BaMo₂F₈ [Immm, no. 71] by DFT-PBEsol (remark: not the ground state) => net magnetic moment 6.00 μB per formula unit
HfAlC [Pmma, no. 51] by DFT-PBEsol => net moment per formula unit 0.00 μB
Mn₂RuPt [I4/mmm, no. 139] by DFT-PBE => total spin moment 0.00 μB/formula unit
Cu₃Si₄O₁₀(OH)₂ [P1̄, no. 2] by r2SCAN+U+rVV10 (remark: the magnetic order is undecided) => magnetic moment per formula unit 1.00 μB